First-principles data

According to DFT-HSE06, a native gallium interstitial in GaAl3O6 in No. 148 has a transition level (+3/+1) above E_v of 5.39 eV and a transition level (+3/+1) below E_c of 1.49 eV.
According to r²SCAN with HSE06 band edges, Y vacancy in YMoB4 in Pbam (remark: further charges may be stable) has a triple acceptor level (-2/-3) above E_v of 0.49 eV and a triple acceptor level (-2/-3) below E_c of 0.03 eV.
At the DFT-HSE06 level, the vacancy in γ-orthorhombic elemental boron (4g site at (0.33, 0.98, 0)) shows a donor level (+1/0) above E_v of 1.07 eV, a donor level (+1/0) below E_c of 1.14 eV, an acceptor level (0/-1) above E_v of 1.81 eV and an acceptor level (0/-1) below E_c of 0.40 eV.
According to DFT-HSE06, a substitutional bromine impurity at the tellurium site in Cs2Te3 in No. 36 (at (0.25, 0.33, 0.85) on the 8b Wyckoff position) has a donor level (+1/0) above E_v of 0.67 eV, a donor level (+1/0) below E_c of 0.50 eV, an acceptor level (0/-1) above E_v of 0.95 eV and an acceptor level (0/-1) below E_c of 0.22 eV.
At the PBE0 level, hydrogen in an interstitial position in h-boron nitride in No. 194 shows a transition level (+1/-1) above E_v of 3.42 eV.
According to DFT-r2SCAN, a substitutional nitrogen impurity at the oxygen site in indium gallium zinc oxide (InGaZnO4) in No. 10 (atomically ordered alloy) has an acceptor level (0/-1) above E_v of 1.29 eV.
According to DD-RSH-CAM, hydrogen in an interstitial position in SiAsTe3 in No. 148 has a transition level (+1/-1) above E_v of 0.18 eV and a transition level (+1/-1) below E_c of 0.77 eV.
According to DFT-HSE06, a substitutional fluorine impurity at the oxygen site in Ba2InGaO5 in No. 74 (8g site at (0.25, 0.01, 0.25)) (remark: further charges may be stable) has a donor level (+1/0) above E_v of 2.89 eV and a donor level (+1/0) below E_c of 0.01 eV.